Simulation summary

Crystal & Theory & Total spin moment [μB/formula unit] \\
\hline
low-temperature Al11Mn4 & r2SCAN & 2.17 \\